Computed values

Ta2NbPC2 (Pm) | PET-OMAD-S (machine-learned potential) | unit cell volume: 82.23 Å³ | number of atoms in the cell: 6
filled skutterudite BaFe4P12 | r2SCAN meta-GGA | unit cell volume (34 atoms): 489.9 Å³
BiSb (bismuth antimonide) (R3m) | DFT (PBEsol) | unit cell volume (hexagonal axes, Z = 3): 192.9 Å³ | volume per atom: 32.14 Å³
In3GaPAs3 (Pmm2) | PET-OMAD-S (machine-learned potential) | unit cell volume: 208.9 Å³ | number of formula units Z: 1 | volume per atom: 26.11 Å³
La2NiN2 (I4/mmm) | r2SCAN meta-GGA | unit cell volume (10 atoms): 170.3 Å³ | volume per atom: 17.03 Å³
Li2AgSb (F-43m) | r2SCAN meta-GGA | unit cell volume: 289.4 Å³ | number of atoms in the cell: 16 | volume per atom: 18.09 Å³
Y4SbSe3 (I4/mmm) | r2SCAN+rVV10 | unit cell volume: 403.2 Å³ | number of atoms in the cell: 16 | volume per atom: 25.20 Å³
Zr9O2N4 (C2/m) | r2SCAN meta-GGA | unit cell volume (30 atoms): 435.0 Å³
Mg3Mn2HgTe6 (P3m1) | r2SCAN+rVV10 (remark: not the ground state) | unit cell volume: 396.5 Å³ | number of formula units Z: 1
KCu3Cl6 (C2/m) | r2SCAN+U | unit cell volume: 448.0 Å³ | number of atoms in the cell: 20 | volume per atom: 22.40 Å³
MoSi4C5 (P3m1) | DFT (PBEsol) | unit cell volume: 108.5 Å³ | number of formula units Z: 1
InAgO (P-42m) | DFT (PBE) | unit cell volume: 252.6 Å³ | number of formula units Z: 4
MgCuO2 (P4mm) | rev-vdW-DF2 | unit cell volume: 157.3 Å³ | number of formula units Z: 3
ordered LaPd2As0.5P1.5 (Amm2) | SevenNet-0 (machine-learned potential) | unit cell volume: 368.5 Å³ | number of atoms in the cell: 20
ordered IrNiSi0.5Ge1.5 (Pm) | AM05 | unit cell volume: 111.3 Å³ | number of atoms in the cell: 8
AlGeTaO6 (P2/c) | r2SCAN+U | unit cell volume (72 atoms): 737.3 Å³
CuCo5Te8 (F-43m) | r2SCAN meta-GGA | unit cell volume: 1226 Å³ | number of atoms in the cell: 56 | volume per atom: 21.89 Å³
Ti6MnGe (P-4) | r2SCAN meta-GGA | unit cell volume (Z = 4): 529.0 Å³
ErSi2 (erbium disilicide) (P6/mmm) | DFT-LDA | unit cell volume (3 atoms): 52.74 Å³
Mg3Al2O6 (R3m) | SevenNet-l3i5 (machine-learned potential) | unit cell volume (hexagonal axes, Z = 3): 355.5 Å³ | volume per atom: 10.77 Å³
RbY2CsS4 (P-6m2) | r2SCAN meta-GGA | unit cell volume: 225.8 Å³ | number of formula units Z: 1
Heusler YCu2In (Fm-3m) | DFT (PBE) | unit cell volume: 294.9 Å³ | number of formula units Z: 4
TiTa5C6 (P-3m1) | PET-OMAD-S (machine-learned potential) | unit cell volume (Z = 1): 129.3 Å³
Ta2NbVN4 (Amm2) | SevenNet-0 (machine-learned potential) | unit cell volume: 170.2 Å³ | number of formula units Z: 2